DFT results

RbLiTiCl₆ in No. 149 / r2SCAN+rVV10 shifted to the HSE06 gap / static refractive index n(0) 1.80 / high-frequency relative permittivity 3.25 / optical constant n at 589 nm 1.87 / long-wavelength birefringence 0.014 / birefringence Δn at 589 nm 0.023 / constringence 14
InCrSe₃ in No. 11 / r2SCAN+rVV10 shifted to the HSE06 gap / static refractive index n(0) 3.22 / high-frequency relative permittivity 10.4 / optical constant n at 589 nm 3.99 / long-wavelength birefringence 0.225 / birefringence Δn at 589 nm 0.475 / direct absorption onset at α = 1 μm⁻¹ 1.56 eV